DFT results

r²SCAN predicts that BaTe2O6 [Cmcm] has a 2p-projected electron count per O site in the occupied bands of 5.1 and a band center ε_2p − E_VBM of occupied O states of -2.86 eV.